Simulation summary

Crystal & Symmetry & Method & Result \\
\hline
Sn2Sb2Te5 & Cm & DFT-PBEsol & unit cell volume (18 atoms) 580.7 Å³; volume per atom 32.26 Å³ \\
cubic TiS2 & - & GFN1-xTB (tight binding) & volume of the unit cell 901.3 Å³; number of atoms in the cell 48 \\
In2GaSb3 & P3m1 & DFT (LDA) & unit cell volume (Z = 1) 192.2 Å³ \\
Li2NpTiS4 & P2/m & DFT-r2SCAN & cell volume (Z = 1) 150.6 Å³; volume per atom 18.82 Å³ \\
CsKY2Cd2N4 & I-42m & DFT-PBEsol & unit cell volume 461.3 Å³; number of formula units Z 2 \\
TiGeRuO6 & P-1 & DFT-r2SCAN & unit-cell volume (Z = 8) 727.9 Å³ \\
LuAlO3 perovskite & - & DFT-r2SCAN & cell volume V (Z = 4) 198.4 Å³; volume per atom 9.920 Å³ \\
BaCaCdP2 & Cmc2_1 & SG4 & cell volume 510.9 Å³; number of formula units Z 4; volume per atom 25.54 Å³ \\